Computed values

MgZr2Rh (P4mm, tetragonal), ε_[110] = +1%, uniaxial by r²SCAN → lowest zone-centre optic mode frequency (negative when imaginary) 123.7 cm-1
Ni2B on F-terminated diamond(111) by r²SCAN → specific interfacial energy -3.06 J/m2
YNi3Be2 (P6/mmm) by r²SCAN → DOS at EF 0.44 per eV per atom
YbCuSi (P63/mmc), (10-12) surface, ending in CuSi over 2 Yb by r²SCAN → E_vac − EF 3.0 eV
Sr3Al2Si2 (Immm, orthorhombic), (0 0 1) slab, outermost layer Sr, subsurface Si by r²SCAN → tensile surface stress τ averaged over in-plane directions 1.0 N/m
Ti2Ni2Pd (P4/mbm, tetragonal) by r²SCAN → L* 77, a* value 0.00, CIELAB b* -5, colour coordinate C* (CIELAB) 5
LiYRhSb (F-43m, cubic) by vdW-DF → mean atomic volume 19 Å3/atom
TiPdPtCu (F-43m, cubic) by r²SCAN → DOS at EF 0.58 per eV per atom